Computed values

| compound | space group | system | functional | volume per atom [Å³/atom] |
|---|---|---|---|---|
| Ag2 Br6 I1 Li1 | P1 | - | r²SCAN+rVV10 | 29 |
| Hf3Ti3Ni4Zn2 | I4mm | I4mm order with 78% unlike pairs | PBEsol | 15 |
| Co1 Rh1 Ru1 V1 | Pmmm | - | r2SCAN | 13 |
| C13H10F3NO2 | P-1 | - | r²SCAN+rVV10 | 9 |
| Ag2 Si1 Sn1 Te4 | P1 | - | PBEsol | 30 |